Y₂BaTe₄ in Pnma, interstitial H atom | DD-RSH-CAM | transition level above valence band (+1/-1) 0.86 eV | transition level below conduction band (+1/-1) 0.73 eV
Nb₄TaSc in P-1 | r²SCAN | field gradient Vzz (Sc) -2.03 ×10²¹ V/m² | field gradient's asymmetry (Sc) 0.82 | quadrupole coupling size (Sc) 10.8 MHz | highest NQR line (Sc) 2.14 MHz | field gradient Vzz (Ta) 10.4 ×10²¹ V/m² | field gradient's asymmetry (Ta) 0.58
β-GaSe in P63/mmc | r2SCAN + SOC | undoped Seebeck coefficient (a, 900 K) -663 μV/K | undoped Seebeck coefficient (c, 900 K) 393 μV/K
SnNb₆Sb in Pm-3 | r²SCAN | field gradient Vzz (Nb) 3.70 ×10²¹ V/m² | field gradient's asymmetry (Nb) 0.48 | quadrupole coupling size (Nb) 28.6 MHz | highest NQR line (Nb) 4.68 MHz | field gradient Vzz (Sn) 0.00 ×10²¹ V/m² | field gradient Vzz (Sb) 0.00 ×10²¹ V/m²